Calculated properties

Formula & Symmetry & Case & Theory & Result \\
\hline
Pt7Ni2 & P-31m & +1.6% biaxial strain in the (11-20) plane & r2SCAN & strain normal to the (11-20) plane -1.475 % \\
Bi$_5$O$_2$S$_5$ & C2/m, #12 & - & r2SCAN & density 7.45 g/cm³; energy above competing phases 134 meV/atom; cohesive energy 3.20 eV/atom; states at Fermi level 0.22 per eV per atom \\
K$_2$Li$_2$TeSe & P4mm, #99 & - & r2SCAN+rVV10 & energy of formation -1.32 eV/atom \\
CaMgAg2Ga2 & P-3m1 & - & r2SCAN & electrons per atom (filled shells, Ag 4d) 9.8; band centre from the Fermi level (filled shells, Ag 4d) -5.46 eV; electrons per atom (filled shells, Ga 4s) 1.6; band centre from the Fermi level (filled shells, Ga 4s) -6.34 eV; electrons per atom (filled shells, Ga 4p) 3.0; band centre from the Fermi level (filled shells, Ga 4p) -2.38 eV \\
Sr$_4$Mn$_3$O$_{10}$ & Cmce, #64 & - & HSE06 & computed band gap 3.79 eV \\
V$_3$SnN & Cmcm, #63 & - & r2SCAN & mean Bader basin volume (V) 11.2 Å³; mean Bader basin volume (Sn) 25.0 Å³; mean Bader basin volume (N) 10.3 Å³ \\
NiPtPd$_8$Bi$_2$ & C2/m, #12 & at 1.5 GPa & LDA & computed band gap 0.00 eV \\
Ba2ZnSi2O7 & C2/c & - & r2SCAN & cohesive energy 5.90 eV per atom \\
ZrRuSi & P$\bar{6}$2m, #189 & +1.5% uniaxial strain along [11-20] & WC & density of states within about 0.2 eV of the Fermi level 0.482 states/eV per atom \\
TiCo$_2$As$_2$ & P$\bar{3}$m1, #164 & +1% uniaxial strain along [1-100] & r2SCAN & density of states within about 0.2 eV of the Fermi level 0.731 states/eV per atom; energy relative to the unstrained cell 0.635 meV/atom; uniaxial stress, positive in tension 1.535 GPa \\
NH$_4$La(C$_2$O$_4$)(SO$_4$)·H$_2$O & P2$_1$/c, #14 & - & r2SCAN+rVV10 & nearest neighbours (H–O) 0.98 Å; nearest neighbours (N–H) 1.02 Å; nearest neighbours (C–O) 1.25 Å; nearest neighbours (S–O) 1.47 Å; nearest neighbours (La–O) 2.45 Å \\
Ba$_6$PtNi & P$\bar{3}$1c, #163 & (10$\bar{1}$0) surface, 13.2 Å film & HSE06 & computed band gap 0.00 eV \\
RbKBa$_2$Br$_6$ & R3, #146 & - & r2SCAN+rVV10 & electron density of states mass 0.42 m_e; effective density of conduction states at 300 K 6.8e+18 per cm³; distance to the next conduction band 0.99 eV; hole mass 12 m_e; hole density of states mass 9.4 m_e; effective density of valence states at 300 K 7.2e+20 per cm³ \\
TiWMn$_2$ & Fm$\bar{3}$m, #225 & - & r2SCAN & density 10.89 g/cm³; cohesive energy 4.86 eV/atom; states at Fermi level 0.25 per eV per atom \\
Ag$_2$BiSnSe$_4$ & R3m, #160 & - & r2SCAN & mean interband ε2 from 800 to 2500 nm 9.5 \\
Cs$_4$PdPtH$_4$ & Cmmm, #65 & - & r2SCAN & volume 26.7 Å³/atom \\